Calculated properties

orthorhombic BiRbF4 (Ama2), (011) surface
functional: r2SCAN meta-GGA
remark: perhaps lowered by a distortion
surface formation energy: 0.24 J/m2

tetragonal InCs2Se2I (I-4m2), (114) surface
functional: r2SCAN+rVV10
surface formation energy: 0.29 J/m2

CaFe2O4-type Dy2BaS4, (001) surface, outermost layer S, subsurface BaS
functional: r2SCAN+rVV10
surface formation energy: 0.84 J/m2

Ni2In-type barium difluoride, (10-11) surface
functional: r2SCAN meta-GGA
remark: perhaps lowered by a distortion
surface formation energy: 0.41 J/m2
measured: BaF2 (fluorite, Fm-3m): surface energy = 0.28 J/m² (controlled cleavage)